Computed values

We ran r2SCAN with spin–orbit coupling on electrons in FeGeSe [P21/c] (remark: The undoped crystal's own electrons and holes change the coefficient by 10 μV/K or more up to 10¹⁹ per cm³ at 600 K and up to 10²⁰ at 900 K, and the second set's often at heavier doping and lower temperature too. Those values hang on the gap, and on giving electrons and holes the same relaxation time. r2SCAN usually makes a gap too narrow) and found that its Seebeck coefficient at 600 K (doping 1e+18 per cm³) is -233 μV/K, its Seebeck coefficient at 600 K (doping 1e+19 per cm³) is -385 μV/K, its Seebeck coefficient at 600 K (doping 1e+20 per cm³) is -316 μV/K and its Seebeck coefficient at 600 K (doping 1e+21 per cm³) is -136 μV/K.